First-principles data

Calculations on SiS2(010) on a Ba3TiS5(001) substrate with r2SCAN+rVV10 with HSE06 band edges yield a VBO (SiS2 − Ba3TiS5) of -2.42 eV and a CBO (SiS2 − Ba3TiS5) of -0.75 eV.

With r2SCAN+rVV10 with HSE06 band edges, we obtain for Cr2O3(10-11) on a Fe2O3(10-11) substrate, coincidence cell 3 a VBO (Cr2O3 − Fe2O3) of -0.0784 eV and a CBO (Cr2O3 − Fe2O3) of 1.02 eV.